Computed values

* potassium silver yttrium chloride (K2AgYCl6) [P2_1/c]: r²SCAN+rVV10 density-of-states mass of conduction electrons 1.7 mₑ, Nc at 300 K 5.5e+19 per cm³, CB1–CB2 separation 0.00 eV, mh* 2.7 mₑ, valence band DOS mass 7.3 mₑ, effective density of states for holes at T = 300 K 5e+20 per cm³
* barium rhenium oxide (Ba2ReO5) [Pnma]: r2SCAN density-of-states mass of conduction electrons 3.5 mₑ, Nc at 300 K 1.6e+20 per cm³, CB1–CB2 separation within the CBM spin channel 0.10 eV, mh* 2.2 mₑ, valence band DOS mass 5.6 mₑ, effective density of states for holes at T = 300 K 3.3e+20 per cm³
* cesium cadmium uranium sulfide (Cs2CdU3S8) [R3m]: r²SCAN+rVV10 density-of-states mass of conduction electrons 4.5 mₑ, Nc at 300 K 2.4e+20 per cm³, CB1–CB2 separation within the CBM spin channel 0.03 eV, separation between the spin-up and spin-down conduction band minima 0.86 eV, mh* 21 mₑ, valence band DOS mass 10 mₑ
* copper iridium fluoride (CuIrF6) [P-1]: r2SCAN density-of-states mass of conduction electrons 5.8 mₑ, Nc at 300 K 3.5e+20 per cm³, CB1–CB2 separation within the CBM spin channel 0.29 eV, separation between the spin-up and spin-down conduction band minima 2.29 eV, mh* 4.5 mₑ, valence band DOS mass 5.6 mₑ
* CsNaFe9(PO4)6F2 [P-1]: r²SCAN+U density-of-states mass of conduction electrons 3.0 mₑ, Nc at 300 K 1.3e+20 per cm³, CB1–CB2 separation within the CBM spin channel 0.00 eV, valence band DOS mass 18 mₑ, effective density of states for holes at T = 300 K 1.8e+21 per cm³, spacing between the uppermost valence band and the next one of like spin 0.28 eV
* C2H6ClN5 [P2_12_12_1]: r²SCAN+rVV10 density-of-states mass of conduction electrons 13 mₑ, Nc at 300 K 1.2e+21 per cm³, CB1–CB2 separation 0.00 eV, mh* 6.7 mₑ, valence band DOS mass 7.0 mₑ, effective density of states for holes at T = 300 K 4.6e+20 per cm³
* sodium actinium iridium hydride (Na2AcIrH8) [P-3m1]: r2SCAN density-of-states mass of conduction electrons 1.4 mₑ, Nc at 300 K 4e+19 per cm³, CB1–CB2 separation 1.08 eV, mh* 0.61 mₑ, valence band DOS mass 1.6 mₑ, effective density of states for holes at T = 300 K 5e+19 per cm³
* beryllium diphosphide [P2_1/c]: r2SCAN density-of-states mass of conduction electrons 1.2 mₑ, Nc at 300 K 3.5e+19 per cm³, CB1–CB2 separation 0.19 eV, mh* 0.46 mₑ, valence band DOS mass 1.2 mₑ, effective density of states for holes at T = 300 K 3.3e+19 per cm³
* Cs2TiGe3O9 [P6_3/m]: r2SCAN density-of-states mass of conduction electrons 2.8 mₑ, Nc at 300 K 1.2e+20 per cm³, CB1–CB2 separation 0.04 eV, mh* 4.6 mₑ, valence band DOS mass 10 mₑ, effective density of states for holes at T = 300 K 8e+20 per cm³
* CaAlSiH [P3m1]: r2SCAN density-of-states mass of conduction electrons 1.5 mₑ, Nc at 300 K 4.4e+19 per cm³, CB1–CB2 separation 1.32 eV, mh* 0.44 mₑ, valence band DOS mass 0.42 mₑ, effective density of states for holes at T = 300 K 6.9e+18 per cm³
* PdGa2Br4Cl4 [C2/m]: r²SCAN+rVV10 density-of-states mass of conduction electrons 10 mₑ, Nc at 300 K 8.1e+20 per cm³, CB1–CB2 separation 2.32 eV, mh* 12 mₑ, valence band DOS mass 16 mₑ, effective density of states for holes at T = 300 K 1.6e+21 per cm³
* iron niobium bromide (Fe2NbBr8) [C2/m]: r²SCAN+U+rVV10 density-of-states mass of conduction electrons 3.8 mₑ, Nc at 300 K 1.9e+20 per cm³, CB1–CB2 separation within the CBM spin channel 0.00 eV, mh* 12 mₑ, valence band DOS mass 11 mₑ, effective density of states for holes at T = 300 K 9.8e+20 per cm³
* Ba5Si2N6 [P2_12_12_1]: r2SCAN density-of-states mass of conduction electrons 0.85 mₑ, Nc at 300 K 2e+19 per cm³, CB1–CB2 separation 0.08 eV, mh* 5.5 mₑ, valence band DOS mass 8.8 mₑ, effective density of states for holes at T = 300 K 6.5e+20 per cm³
* CaMn2O(PO4)2 [Pnma]: r²SCAN+U density-of-states mass of conduction electrons 2.0 mₑ, Nc at 300 K 7.3e+19 per cm³, CB1–CB2 separation within the CBM spin channel 0.00 eV, separation between the spin-up and spin-down conduction band minima 2.54 eV, mh* 2.1 mₑ, valence band DOS mass 6.3 mₑ
* TlPuH2Br8 [P-1]: r²SCAN+rVV10 density-of-states mass of conduction electrons 21 mₑ, Nc at 300 K 2.5e+21 per cm³, CB1–CB2 separation within the CBM spin channel 0.11 eV, mh* 1.3 mₑ, valence band DOS mass 2.4 mₑ, effective density of states for holes at T = 300 K 9.1e+19 per cm³
* C12H10CdN2O8 [P2/c]: r²SCAN+rVV10 density-of-states mass of conduction electrons 5.1 mₑ, Nc at 300 K 2.9e+20 per cm³, CB1–CB2 separation 0.17 eV, mh* 6.2 mₑ, valence band DOS mass 6.5 mₑ, effective density of states for holes at T = 300 K 4.1e+20 per cm³
* indium aluminum oxide (InAlO3) [Pnma]: r2SCAN density-of-states mass of conduction electrons 0.30 mₑ, Nc at 300 K 4.2e+18 per cm³, CB1–CB2 separation 2.25 eV, mh* 3.3 mₑ, valence band DOS mass 5.1 mₑ, effective density of states for holes at T = 300 K 2.9e+20 per cm³
* potassium nickel arsenide (K4NiAs2) [R-3m]: r²SCAN+rVV10 density-of-states mass of conduction electrons 2.8 mₑ, Nc at 300 K 1.2e+20 per cm³, CB1–CB2 separation within the CBM spin channel 0.16 eV, mh* 3.2 mₑ, valence band DOS mass 5.4 mₑ, effective density of states for holes at T = 300 K 3.1e+20 per cm³
* Li2Sr4Si4ON8 [P4/mnc]: r2SCAN density-of-states mass of conduction electrons 0.70 mₑ, Nc at 300 K 1.5e+19 per cm³, CB1–CB2 separation 0.28 eV, mh* 1.2 mₑ, valence band DOS mass 3.2 mₑ, effective density of states for holes at T = 300 K 1.5e+20 per cm³
* stannite copper magnesium tin sulfide: r2SCAN density-of-states mass of conduction electrons 0.18 mₑ, Nc at 300 K 1.9e+18 per cm³, CB1–CB2 separation 1.52 eV, mh* 0.97 mₑ, valence band DOS mass 2.0 mₑ, effective density of states for holes at T = 300 K 7.1e+19 per cm³
* Ce3CmV4O16 [C222]: r²SCAN+U density-of-states mass of conduction electrons 0.64 mₑ, Nc at 300 K 1.3e+19 per cm³, CB1–CB2 separation within the CBM spin channel 0.31 eV, separation between the spin-up and spin-down conduction band minima 0.18 eV, mh* 13 mₑ, valence band DOS mass 8.6 mₑ
* CuSbOSe [Aem2]: r2SCAN density-of-states mass of conduction electrons 0.41 mₑ, Nc at 300 K 6.5e+18 per cm³, CB1–CB2 separation 0.28 eV, mh* 1.1 mₑ, valence band DOS mass 1.9 mₑ, effective density of states for holes at T = 300 K 6.7e+19 per cm³
* intermetallic Mg2TaNi3Bi3 [Cc]: r2SCAN density-of-states mass of conduction electrons 1.8 mₑ, Nc at 300 K 6e+19 per cm³, CB1–CB2 separation 0.06 eV, mh* 0.60 mₑ, valence band DOS mass 0.98 mₑ, effective density of states for holes at T = 300 K 2.4e+19 per cm³
* rubidium potassium lead sulfide (RbKPbS2) [C2/m]: r²SCAN+rVV10 density-of-states mass of conduction electrons 1.2 mₑ, Nc at 300 K 3.4e+19 per cm³, CB1–CB2 separation 1.53 eV, mh* 1.8 mₑ, valence band DOS mass 4.5 mₑ, effective density of states for holes at T = 300 K 2.4e+20 per cm³